Calculated properties

We ran DFT (r2SCAN) on Pd2 Si1 Tb1 (space group #62) and found that its unscreened plasma energy of free electrons is 2.42 eV, its least unscreened plasma energy over polarisations is 1.87 eV, its lowest plasmon is 15.06 eV, its sunlight absorbed by an opaque piece is 46 %, its daylight through a 10 nm film is 24 % and its width of hyperbolic range is 0.00 eV.
We ran r2SCAN+rVV10 on C8H20CdI4N2 (space group P2/c) and found that its electrons per atom (filled shells, C 2p) is 3.0, its band centre from the valence band top (filled shells, C 2p) is -6.00 eV, its electrons per atom (filled shells, I 5p) is 5.7 and its band centre from the valence band top (filled shells, I 5p) is -0.80 eV.
We ran DFT (r2SCAN) on Cr1 Rh6 Ru1 (space group #123) and found that its net moment is 0.00 μB per atom.
We ran HSE06 + SOC on negative charge carriers (e⁻) in Bi1 S2 (space group #12) and found that its Seebeck coefficient at 300 K (doping 1e+18 per cm³) is -522 μV/K, its Seebeck coefficient at 300 K (doping 1e+19 per cm³) is -325 μV/K, its Seebeck coefficient at 300 K (doping 1e+20 per cm³) is -141 μV/K and its Seebeck coefficient at 300 K (doping 1e+21 per cm³) is -26 μV/K.
We ran DFT (r2SCAN) on Al1 Ga2 Rh1 Sc3 Sn2 (space group #38) and found that its field gradient Vzz (Rh) is -3.03 ×10²¹ V/m², its field gradient's asymmetry (Rh) is 0.18, its field gradient Vzz (Ga) is -8.42 ×10²¹ V/m², its field gradient's asymmetry (Ga) is 0.25, its quadrupole coupling size (Ga) is 34.8 MHz and its highest NQR line (Ga) is 17.6 MHz.
We ran r2SCAN+U on fresnoite (Ba2TiSi2O8) and found that its density is 4.41 g/cm³ and its energy above competing phases is -18 meV/atom. When it is measured, the density is 4.446 g/cm³ (fresnoite, tetragonal, single crystal).
When F6 Nb1 Rb2 (space group #164) is calculated with DFT (r2SCAN), the mean electron mass is 36.00 electron masses.
When Co5 P3 Sr1 (space group #63) (double counting: fixed, bands: r2scan, kelvin: 600) is calculated with r2SCAN+DMFT at 600 K with a fixed double counting, the magnetic ions' share of the states at the poorer edge of the gap by DMFT, taken as 0 if there is no gap or a wide band sets it is 0.00 %.
When Au1 I3 Rb1 (space group #12) is calculated with r2SCAN+rVV10, the electron density of states mass is 1.1 m_e, the effective density of conduction states at 300 K is 2.9e+19 per cm³, the distance to the next conduction band is 2.41 eV, the hole mass is 0.42 m_e, the hole density of states mass is 1.0 m_e and the effective density of valence states at 300 K is 2.7e+19 per cm³.
We ran DFT (r2SCAN) on Au2PdAl (space group Cmcm) and found that its interband ε2 (3 eV) is 10 and its interband ε2 (5 eV) is 6.1.
We ran r2SCAN+rVV10 on Ag1 Ba1 Er1 Te3 (space group #63) (remark: 4f levels left out) and found that its energy above hull is 0.0 meV/atom, its density is 6.97 g/cm³ and its formation energy with spin-orbit coupling is -1.459 eV/atom.
When Sr2LuNbO6 double perovskite is calculated with hybrid DFT (HSE06), the calculated least direct gap is 4.88 eV, the calculated band gap with spin-orbit coupling is 4.83 eV and the calculated least direct gap with spin-orbit coupling is 4.83 eV.